DFT-r2SCAN predicts that a (001)-oriented tetragonal CdAg2SiTe4 surface [I-42m] (remark: may be polar) has a surface energy γ of 0.7 J m⁻².